DFT results

GGA-PBEsol predicts that CeCoGe<sub>3</sub> [Fmm2, no. 42] has a conventional cell volume (Z = 4) of 348.6 Å³ and a volume per atom of 17.43 Å³.
r²SCAN predicts that ordered ZnS<sub>0.25</sub>Se<sub>0.25</sub>Te<sub>0.5</sub> [P3m1, no. 156] has a conventional cell volume (8 atoms) of 198.3 Å³ and a volume per atom of 24.79 Å³.
LAK gives beta-GeO<sub>8</sub>P<sub>2</sub>Sr a conventional cell volume (Z = 2) of 295.6 Å³.
r²SCAN predicts that Am<sub>2</sub>S<sub>5</sub>Sn [Pbam, no. 55] has a conventional cell volume of 342.2 Å³, a number of formula units Z of 2 and a volume per atom of 21.39 Å³.
r2SCAN+U predicts that La<sub>3</sub>O<sub>9</sub>TaV<sub>2</sub> [P2<sub>1</sub>/c, no. 14] has a conventional cell volume (Z = 4) of 776.4 Å³ and a volume per atom of 12.94 Å³.
r²SCAN predicts that TaZn<sub>4</sub>Zr<sub>5</sub> [P4/mmm, no. 123] has a conventional cell volume (10 atoms) of 188.9 Å³.
HSE gives Ga<sub>2</sub>Te<sub>3</sub> [P6<sub>1</sub>, no. 169] a conventional cell volume (Z = 6) of 967.0 Å³.
MACE-MPA-0 (machine-learned potential) predicts that GaInO3 [R3m] (remark: doubtful: it relaxed to a cell whose proportions differ from the given one's by over 8%) has a conventional cell volume (hexagonal axes, Z = 3) of 194.1 Å³.